First-principles data

| compound | space group | case | functional | result |
|---|---|---|---|---|
| Co3RhSe8 | C2/m | - | r2SCAN+rVV10 | mean Bader charge (Co) 0.53 e; mean Bader charge (Rh) 0.27 e; mean Bader charge (Se) -0.23 e |
| TlSn2Se3 | P-3m1 | spin-orbit: if heavy | the Boltzmann equation for a metal (on r2SCAN's electron-phonon coupling, with PBEsol's spin-orbit correction) | phonon-limited resistivity at 300 K in r2SCAN, with any correction for spin-orbit coupling 236.05 μΩ cm; phonon-limited resistivity at 300 K along the best direction 209.81 μΩ cm; ratio of the highest to the lowest resistivity by direction 1.20; mean free path of electrons at 300 K in r2SCAN, with any correction for spin-orbit coupling 0.9 nm; Drude lifetime of the electrons at 300 K in r2SCAN, with any correction for spin-orbit coupling 1.7 fs; resistivity at 300 K of a square wire 8 nm wide in r2SCAN, with any correction for spin-orbit coupling 227.4 μΩ cm |